DFT results

formula	symmetry	system	functional	result
Na2Mg2FeH8	Pbam	at 300 K	r2SCAN	median group velocity of heat-carrying phonons 3.6 km/s
La3Cu2In	P4/mmm	-	r2SCAN	partial DOS of La 5d states at E_F per eV and La atom 1.06; partial DOS of La 4f states at E_F per eV and La atom 0.11; partial DOS of Cu 3d states at E_F per eV and Cu atom 0.12; partial DOS of In 5s states at E_F per eV and In atom 0.048; partial DOS of In 5p states at E_F per eV and In atom 0.36
Bi17W3O33	P1	-	r2SCAN+U	shear modulus G 25.8 GPa; Young's modulus (Y) 65.5 GPa; Poisson ratio 0.27; density 9.01 g/cc; bulk modulus 43.5 GPa; Ranganathan–Ostoja-Starzewski anisotropy index 0.97
Be₁₃Zr	Fm3̄c, cubic	-	r2SCAN	real permittivity ε′ at 633 nm 8.8; imaginary dielectric function ε_2(633 nm) 16
AcMoB₂O₆	R3̄, rhombohedral	-	r2SCAN+U	per-atom electron population of the occupied Ac(6d) states 0.9; Ac 6d-band center vs. VBM (occupied states) -4.42 eV; per-atom electron population of the occupied Ac(5f) states 0.4; Ac 5f-band center vs. VBM (occupied states) -3.78 eV; per-atom electron population of the occupied Mo(4d) states 4.0; Mo 4d-band center vs. VBM (occupied states) -2.48 eV
Ni₂CaGeSi	P4/nmm, tetragonal	in the CaPt₂GeSi lattice	HSE06	density of electronic states g(E) within roughly 0.2 eV on either side of the Fermi level 0.407 states/eV per atom
ordered Hf₀.₅Ti₀.₅Al₃	P4/mmm, tetragonal	-	PBEsol	elastic tensor component C33 187.8 GPa; elastic tensor component C44 80.31 GPa; Poisson's ratio (Voigt–Reuss–Hill average) 0.238; longitudinal sound velocity v_l (polycrystalline) 6.380 km/s; polycrystalline transverse sound velocity 3.740 km/s; Debye temperature from elastic constants 489.7 K
X2-Y2SiO5	C2/c	at 600 K	r2SCAN	median phonon MFP for thermal transport 11 nm; median group velocity of heat-carrying phonons 3.1 km/s; median τ of heat-carrying phonons 3.2 ps